Computed values

CdUMoO6 [P42nm] was studied in r2SCAN+U, where its net spin moment equals 0.2 μB per atom.
MgTiAl2 [P4/mmm, No. 123] was studied in r2SCAN, where its net spin moment equals 0.0 μB per atom.
Within HSE06, zirconium molybdate [C2/c, No. 15] is found to have a net spin moment of 0.0 μB per atom.
The (100) facet of VPd5Au2 [I4/mmm, No. 139] (9.8 Å film) was studied in SOGGA, where its net spin moment equals 0.1 μB per atom.
Within LDA (VWN), Ti2Co [I4/mmm, No. 139] (+1.2% uniaxial strain along [110]) is found to have a net spin moment of 0.0 μB per atom.
Within r2SCAN, K2PbZnO4 [Pc, No. 7] is found to have a net spin moment of 0.0 μB per atom.
Sr23Ni24GaO72 [P1] was studied in PBEsol (remark: the magnetic order is undecided), where its net spin moment equals 0.0 μB per atom.
MnGaTeO6 [C2/c, No. 15] was studied in r2SCAN+U, where its net spin moment equals 0.4 μB per atom.
Within PBEsol, nickel(II) orthosilicate [Fd-3m, No. 227] (remark: in its own antiferromagnetic order) is found to have a net spin moment of 0.0 μB per atom.
Within vdW-DF-cx, Co5Si [Cmmm, No. 65] is found to have a net spin moment of 0.9 μB per atom.
Within r2SCAN, RaEuZr2O6 [P4/mmm, No. 123] is found to have a net spin moment of 0.7 μB per atom.
Within r2SCAN+rVV10, Ba4Co2Se4I5 [I4/m, No. 87] is found to have a net spin moment of 0.1 μB per atom.
GaSn2Ge2 [I-4, No. 82] was studied in r2SCAN+rVV10, where its net spin moment equals 0.0 μB per atom.
KLiMgSiS4 [I-4, No. 82] was studied in r2SCAN+rVV10, where its net spin moment equals 0.0 μB per atom.
Within r2SCAN, Nb4WSiB2 [I4/mcm, No. 140] is found to have a net spin moment of 0.0 μB per atom.
VCo6Al5 [Cmmm, No. 65] was studied in r2SCAN, where its net spin moment equals 0.0 μB per atom.
V3Cr2 [I4/mmm, No. 139] was studied in r2SCAN, where its net spin moment equals 0.2 μB per atom.
Within r2SCAN, Ni3Pd4Cu [C2/m, No. 12] is found to have a net spin moment of 0.5 μB per atom.
Fe9Rh7 [Pm-3m, No. 221] was studied in r2SCAN, where its net spin moment equals 2.3 μB per atom.
Within PBEsol, MnFe2Pt2Pd [P4/mmm, No. 123] is found to have a net spin moment of 1.7 μB per atom.
Within r2SCAN+rVV10, K4LaCe3S8 [R-3m] is found to have a net spin moment of 0.2 μB per atom.
KZr6Te2 [I4/mmm, No. 139] was studied in r2SCAN+rVV10, where its net spin moment equals 0.0 μB per atom.
Within r2SCAN, CaCoN [P42/mmc, No. 131] is found to have a net spin moment of 0.0 μB per atom.
Within r2SCAN, La13In2 [P-1] is found to have a net spin moment of 0.0 μB per atom.